Computed values

Co2CuAl in P4/mmm by PBEsol+DMFT -> Sommerfeld constant 28.668 mJ/(mol K²)
IrNi2Si4V2 in P3m1 by PBEsol+DMFT -> Sommerfeld constant 39.393 mJ/(mol K²)
AuCo4Ga5 in P4/mmm by PBEsol+DMFT -> Sommerfeld constant 26.28 mJ/(mol K²)
LaN2Ru in P3121 by PBEsol+DMFT -> Sommerfeld constant 9.812 mJ/(mol K²)
Ca2FeP2Ru3Si2 in C2 by PBEsol+DMFT -> Sommerfeld constant 16.42 mJ/(mol K²)
AsFeTi in P-62m by PBEsol+DMFT -> Sommerfeld constant 39.54 mJ/(mol K²)
Nb6C2ON3 in Cm by PBEsol+DMFT -> Sommerfeld constant 5.00 mJ/(mol K²)
BaZrPd2Sb2 in P-3m1, +1.5% biaxial strain in the (0001) plane by PBEsol+DMFT -> Sommerfeld constant 4.920 mJ/(mol K²)
La4CoBiSb in Amm2 by PBEsol+DMFT -> Sommerfeld constant 13.055 mJ/(mol K²)
Fe4Si3SnY2 in Amm2 by PBEsol+DMFT -> Sommerfeld constant 68.44 mJ/(mol K²)
MgNi2P2 in Fmmm by PBEsol+DMFT -> Sommerfeld constant 5.290 mJ/(mol K²)
AlCuMo6 in Pm-3 by PBEsol+DMFT -> Sommerfeld constant 12.744 mJ/(mol K²)
AsHf4Ni in P4/mcc by PBEsol+DMFT -> Sommerfeld constant 11.112 mJ/(mol K²)
AgCuO2 in I4122 by PBEsol+DMFT -> Sommerfeld constant 11.172 mJ/(mol K²)
L10 CoPt by PBEsol+DMFT -> Sommerfeld constant 44.80 mJ/(mol K²)
(110) Co4Ga3Ge surface in P4/mmm, d_slab = 4.0 Å by PBEsol+DMFT -> Sommerfeld constant 81.20 mJ/(mol K²)
TaCoSe2 in P21/c, at 6 GPa by PBEsol+DMFT -> Sommerfeld constant 8.716 mJ/(mol K²)
CuNiP2Sr2 in P-6m2 by PBEsol+DMFT -> Sommerfeld constant 5.430 mJ/(mol K²)
Sb2Si2TaV in P4mm by PBEsol+DMFT -> Sommerfeld constant 4.422 mJ/(mol K²)
CoCu4NiPt in C2/c by PBEsol+DMFT -> Sommerfeld constant 79.87 mJ/(mol K²)
(001) Nb2W surface in I4/mmm, d_slab = 14.6 Å by PBEsol+DMFT -> Sommerfeld constant 7.323 mJ/(mol K²)
S3SeTi5 in Cm by PBEsol+DMFT -> Sommerfeld constant 21.402 mJ/(mol K²)
tetragonal iron hemiboride (Fe2B) by PBEsol+DMFT -> Sommerfeld constant 44.52 mJ/(mol K²) [experiment: Sommerfeld coefficient = 10.641 mJ/(mol K²)]
Ni5Se2Sn in Fmmm by PBEsol+DMFT -> Sommerfeld constant 15.096 mJ/(mol K²)